Within r2SCAN+D4, AlGaTe2 in P63mc, No. 186 is found to have a total spin moment of 0.00 μB/formula unit.
Within DFT (r2SCAN), GaNi6Ti in P4/mmm, No. 123 (remark: the magnetic order is undecided) is found to have a total spin moment of 0.58 μB/formula unit.